Formula, Symmetry, Case, Functional, Remark, Result
Ce2N2Se, "P-3m1, #164", "(10-10) facet, top layer a half layer of Se, then CeN", r²SCAN, -, surface energy 1.07 J/m2
BaCdOPo, "P6_3mc, #186", -, r²SCAN, -, hole mass (harmonic mean over directions) 0.260 m_e
Sr11Ca, P4/mmm, -, r²SCAN, -, magnetic moment 0.18 μB/atom
Cr2Rh3Cu, "P4/mmm, #123", -, SevenNet-0 (machine-learned potential), without LO-TO splitting, highest zone-center phonon 271 cm-1